When holes in La2Te4O11 (C2/c) is calculated with r2SCAN+SOC, the Seebeck coefficient at 600 K (doping 1e+18 per cm³) is 671 μV/K, the Seebeck coefficient at 600 K (doping 1e+19 per cm³) is 473 μV/K, the Seebeck coefficient at 600 K (doping 1e+20 per cm³) is 278 μV/K and the Seebeck coefficient at 600 K (doping 1e+21 per cm³) is 110 μV/K.